Calculated properties

formula	symmetry	theory	real dielectric function ε_1(633 nm)	imaginary part of the relative permittivity at 633 nm
Y2AuC	P63/mmc	r2SCAN	12	15
CuAg5	Cm	r2SCAN	-15	3.4
AgTi4S8	F-43m	r2SCAN	6.0	11
ZrCr2	I41/amd	r2SCAN	2.1	26
BiZrGe2O8	I-4m2	r2SCAN	4.6	1.4
MgRh3B2	P6/mmm	r2SCAN	-0.77	20
Nb5Si3N	P63/mcm	r2SCAN	-1.4	21
YPd4Zn8	I4/mmm	r2SCAN	-10	9.2
palladium(III) oxide	Cmmm	r2SCAN	1.7	17
SrCu2Zn	Pmmn	r2SCAN	-10	9.1
Ta4Nb3Mo	P4/mmm	r2SCAN	-3.1	14
Sc3Au2Al	P4/mmm	r2SCAN	-3.5	16